First-principles data

* Ba₃(CO₃)Cl₄ in Pnma: DFT (r2SCAN) effective mass of holes in the a direction 1.6 m₀